DFT results

* Al4C3(0001) with a NaCl(100) overlayer: r²SCAN+rVV10 with HSE06 band edges valence band offset of NaCl with respect to Al4C3 -3.29 eV, conduction band offset of NaCl with respect to Al4C3 1.25 eV
* rhombohedral Al2O3(0001) with a ZnGeO3(0001) overlayer: r²SCAN+rVV10 with HSE06 band edges valence band offset of ZnGeO3 with respect to Al2O3 -0.866 eV, conduction band offset of ZnGeO3 with respect to Al2O3 -4.60 eV
* La2SiO5(010) with a ZnV2O6(10-1) overlayer: r²SCAN+rVV10 with HSE06 band edges valence band offset of ZnV2O6 with respect to La2SiO5 -1.11 eV, conduction band offset of ZnV2O6 with respect to La2SiO5 -3.77 eV
* CuInO2(01-12) with a CdBr2(0001) [4H polytype] overlayer: r²SCAN+rVV10 with HSE06 band edges valence band offset of CdBr2 with respect to CuInO2 -2.57 eV, conduction band offset of CdBr2 with respect to CuInO2 -0.37 eV
* BaHfN2(001) with a LaOCl(001) overlayer: r²SCAN+rVV10 with HSE06 band edges valence band offset of LaOCl with respect to BaHfN2 -4.71 eV, conduction band offset of LaOCl with respect to BaHfN2 -1.25 eV
* Ta3N5(110) with a ZnGeN2(010) overlayer: r²SCAN+rVV10 with HSE06 band edges valence band offset of ZnGeN2 with respect to Ta3N5 -0.282 eV, conduction band offset of ZnGeN2 with respect to Ta3N5 0.748 eV
* K2PtCl6(111) with a LiCl(100) overlayer: r²SCAN+rVV10 with HSE06 band edges valence band offset of LiCl with respect to K2PtCl6 0.0190 eV, conduction band offset of LiCl with respect to K2PtCl6 4.99 eV
* BiOF(001) with a Ba3TiS5(001) overlayer: r²SCAN+rVV10 with HSE06 band edges valence band offset of Ba3TiS5 with respect to BiOF 2.33 eV
* InGaP2(100) [zincblende (110)] with an AlP(110) overlayer, fit 2: r²SCAN+rVV10 (remark: not checked against measurements) valence band offset of AlP with respect to InGaP2 -0.81 eV, conduction band offset of AlP with respect to InGaP2 -0.31 eV
* AgScSe2(10-12) with an InS(010) overlayer: r²SCAN+rVV10 with HSE06 band edges valence band offset of InS with respect to AgScSe2 -0.264 eV, conduction band offset of InS with respect to AgScSe2 0.274 eV
* AlSb(110) with a Ca4As2O(001) overlayer: r²SCAN+rVV10 with HSE06 band edges valence band offset of Ca4As2O with respect to AlSb -0.328 eV, conduction band offset of Ca4As2O with respect to AlSb -0.0226 eV
* monoclinic Ga2O3(100) with a SiGe(110) overlayer: r²SCAN+rVV10 with HSE06 band edges valence band offset of SiGe with respect to Ga2O3 3.66 eV, conduction band offset of SiGe with respect to Ga2O3 0.503 eV
* F-43m CdSe(100) on F-43m ZnTe(100), fit 2: r²SCAN+rVV10 with HSE06 band edges valence band offset of CdSe with respect to ZnTe -0.82 eV; vs measured: the interface of ZnTe with CdSe: valence band offset = 0.7 eV (ZnTe's edge is the higher, derived from conduction offset and gaps)
* CdCl2(0001) with a CdBr2(0001) [4H polytype] overlayer: r²SCAN+rVV10 with HSE06 band edges valence band offset of CdBr2 with respect to CdCl2 1.04 eV, conduction band offset of CdBr2 with respect to CdCl2 0.0618 eV
* Ge(110) with a CdCN2(11-20) overlayer: r²SCAN+rVV10 with HSE06 band edges valence band offset of CdCN2 with respect to Ge -2.03 eV, conduction band offset of CdCN2 with respect to Ge 0.892 eV
* F-43m CdS(110) on Fddd SrN6(011): r²SCAN+rVV10 with HSE06 band edges valence band offset of CdS with respect to SrN6 0.63 eV, conduction band offset of CdS with respect to SrN6 -2.18 eV
* Tm2O2S(0001) with a RbSmS2(10-14) overlayer, fit 2: r²SCAN+rVV10 with HSE06 band edges (remark: 4f levels left out) valence band offset of RbSmS2 with respect to Tm2O2S 0.350 eV, conduction band offset of RbSmS2 with respect to Tm2O2S -0.693 eV
* CaTe(100) with a TiO2(100) (P42/mnm) overlayer: r²SCAN+rVV10 with HSE06 band edges valence band offset of TiO2 with respect to CaTe -2.95 eV, conduction band offset of TiO2 with respect to CaTe -1.59 eV
* I4/m Ga2Te5(101) on I-42d AgGaS2(110): r²SCAN+rVV10 with HSE06 band edges valence band offset of Ga2Te5 with respect to AgGaS2 0.658 eV, conduction band offset of Ga2Te5 with respect to AgGaS2 -0.118 eV
* InGaN2(100) [wurtzite (11-20)] with a cubic ZnS(110) overlayer: r²SCAN+rVV10 with HSE06 band edges valence band offset of ZnS with respect to InGaN2 -0.287 eV, conduction band offset of ZnS with respect to InGaN2 1.52 eV
* SmSF(001) with an InN(10-10) overlayer: r²SCAN+rVV10 with HSE06 band edges (remark: 4f levels left out) valence band offset of InN with respect to SmSF -0.357 eV, conduction band offset of InN with respect to SmSF -1.71 eV
* CaZnF4(101) with a Ge3N4(10-10) overlayer: r²SCAN+rVV10 with HSE06 band edges valence band offset of Ge3N4 with respect to CaZnF4 3.76 eV, conduction band offset of Ge3N4 with respect to CaZnF4 -0.241 eV
* MgSiN2(010) with a ScNbO4(010) overlayer: r²SCAN+rVV10 with HSE06 band edges valence band offset of ScNbO4 with respect to MgSiN2 -0.905 eV, conduction band offset of ScNbO4 with respect to MgSiN2 -1.36 eV
* P21/m HfS3(001) on F-43m GaSb(110): r²SCAN+rVV10 with HSE06 band edges valence band offset of HfS3 with respect to GaSb -1.74 eV, conduction band offset of HfS3 with respect to GaSb -0.421 eV